With r²SCAN, we obtain for SrCuAs$_2$ (P4/nmm) a PDOS(E$_F$) of strontium 4d orbitals per eV per atom of Sr of 0.26, a PDOS(E$_F$) of copper 3d orbitals per eV per atom of Cu of 0.40, a PDOS(E$_F$) of arsenic 4s orbitals per eV per atom of As of 0.025 and a PDOS(E$_F$) of arsenic 4p orbitals per eV per atom of As of 0.69. Calculations on LiHAt (C2/m) with r²SCAN+rVV10 yield a valence-band density-of-states effective mass of 5.4 m₀, an effective DOS N$_v$ (T = 300 K) of 3.1e+20 per cm³ and a valence-band separation E$_{v1}$ − E$_{v2}$ of 0.00 eV. With r²SCAN+rVV10, we obtain for RbTlCdCl$_6$ (P312) an E_above_hull of 16 meV per atom, a cohesive energy of 2.80 eV atom⁻¹, a calculated density of 3.64 g cm⁻³ and a formation energy per atom including spin-orbit coupling of -1.413 eV atom⁻¹. Calculations on CoPtP (F$\bar{4}$3m) with r²SCAN yield a reflectance at 450 nm of 53 %, a reflectance at 550 nm of 56 %, a reflectance at 633 nm of 56 % and a reflectance at 650 nm of 57 %.